First-principles data

## niobium cobalt aluminum germanide (Nb3CoAl3Ge2) (space group P-62m, no. 189)
r2SCAN meta-GGA results
plasma frequency: 2.23 eV
rms Fermi velocity: 3.17 ×10⁵ m/s
resistivity times mean free path: 32.7 ×10⁻¹⁶ Ω m²
lowest plasma frequency: 1.87 eV
highest plasma frequency: 2.81 eV
resistivity times mean free path along best axis: 20.1 ×10⁻¹⁶ Ω m²

## LaN(100) [Fm-3m] with a Mg(0001) [P6_3/mmc] overlayer
r²SCAN+rVV10 results
remark: this method failed a lab check: work of separation
work of separation: 1.03 J/m²

## ordered Sn3.5Si2.5C (space group R3m, no. 160)
HSE06 hybrid DFT results
volume: 22.7 Å³ per atom

## GeSc2Se4 (space group Fd-3m, no. 227), V_Sc center, at the defect's most favorable μ limit
r²SCAN+rVV10 with HSE06 band edges results
formation energy with Fermi level at valence band top (charge 0): 1.10 eV
formation energy with Fermi level at valence band top (charge -1): 1.12 eV
formation energy with Fermi level at valence band top (charge -3): 1.71 eV

## WRu2Ni intermetallic (space group P4/mmm, no. 123)
PBEsol+DMFT results
largest lasting moment of a d shell in the paramagnet: 0.104 μB

## GaIn2Se2Te (space group P3m1, no. 156), uniaxially strained by -1.6% along [11-20]
HISS results
calculated band gap: 0.95 eV

## ruthenium zinc germanide (Ru2Zn6Ge) (space group C2/m, no. 12)
r2SCAN meta-GGA results
reflectance (450 nm): 48 %
reflectance (550 nm): 49 %
reflectance (633 nm): 48 %
reflectance (650 nm): 48 %

## BaMg3Ir intermetallic (space group Pm-3m, no. 221)
r2SCAN meta-GGA results
electrons per atom (filled shells, Ba 5p): 6.0
band centre from the Fermi level (filled shells, Ba 5p): -14.38 eV
electrons per atom (filled shells, Ir 5d): 8.9
band centre from the Fermi level (filled shells, Ir 5d): -2.15 eV

## Gd3CoNi (space group C2/m), (001) surface, ending in Gd over Gd and Co
r2SCAN meta-GGA results
outer atoms move out from slab middle (Gd): -0.21 Å

## GdO8P2Yb (space group I-4m2, no. 119)
r2SCAN meta-GGA results
field gradient Vzz (Gd): -5.08 ×10²¹ V/m²
field gradient's asymmetry (Gd): 0.00
quadrupole coupling size (Gd): 156 MHz
highest NQR line (Gd): 77.9 MHz

## PRuSe (space group P2_1/c, no. 14)
r2SCAN meta-GGA results
hole mass (at 7° from a): 0.31 m_e
hole mass (along b): 1.2 m_e
hole mass (at 7° from the normal to the ab plane): 2.0 m_e

## Ca23TiW7PoO48 (space group P-1)
r²SCANh results
density: 5.25 g/cm³